## Co9Si4Sm (space group I4/mcm)
r2SCAN results
unscreened Drude plasma energy: 2.39 eV
smallest eigenvalue of the unscreened plasma frequency tensor: 2.28 eV
lowest plasmon energy: 18.33 eV
negative of the ratio of the real to the imaginary part of the permittivity at 633 nm: 0.17
α_s (opaque sample): 41 %
visible light transmission (VLT) through a 10 nm film: 26 %

## HfRh in contact with indium phosphide (110)
r²SCAN with HSE06 band edges results
remark: this method failed its lab check
φ_Bn: 0.29 eV
φ_Bp: 1.05 eV

## Co2MgSn4 (space group R-3m)
r2SCAN results
Co 3d partial density of states at the Fermi level per eV per Co atom: 0.86
Sn 5s partial density of states at the Fermi level per eV per Sn atom: 0.034
Sn 5p partial density of states at the Fermi level per eV per Sn atom: 0.34

## AlLiSe2 (space group P-4m2)
HSE06 results
average volume per atom: 22.8 Å³ per atom

## CsLi2Sb (space group Pmmn)
r²SCAN+rVV10 results
computed min. direct gap (incl. SOC): 1.17 eV

## B4O11Sc2Sr2(102) slab (space group P-1), outermost layer O, subsurface O and 2 O
r2SCAN results
change in distance of the outermost O atoms from the slab midplane on relaxation: -0.20 Å

## Ag4Au5 (space group I4/mmm)
r2SCAN results
principal EFG component V_zz at the Ag site: -0.51 ×10²¹ V/m²

## Pb3Si2Sn3 (space group P3m1), -0.5% (0001) biaxial strain
PBEsol results
lowest zone-center optical phonon frequency (negative if imaginary): 17.57 cm^-1

## Ga3LaRu (space group I4mm)
r²SCAN+rVV10 results
calculated density: 7.64 g/cm³
ΔE vs. competing phases: 106 meV atom⁻¹
energy of cohesion: 4.54 eV per atom
total density of states (TDOS) at E_F: 0.55 per eV per atom

## HfNa2O6Re (space group I4/m)
HSE06 results
computed energy gap for one spin direction: 2.88 eV

## Ce3LiO16P4 (space group P1)
r²SCAN+U results
principal EFG component V_zz at the Li site: -0.075 ×10²¹ V/m²
η of the EFG at Li: 0.37
size of the Li NMR quadrupolar coupling C_Q: 0.073 MHz
highest-frequency Li NQR line: 0.037 MHz

## CrMg3N4 (space group Pmn21)
r2SCAN results
average volume per atom: 12.0 Å³ per atom